Simulation summary

formula  symmetry  theory  remark  density of states within about 0.2 eV of the Fermi level [states/eV per atom]
KAgSbCl6  C2, No. 5  HSE06  doubtful: the average over energy may be far from the value at the Fermi level itself, and can even change the other way  0.596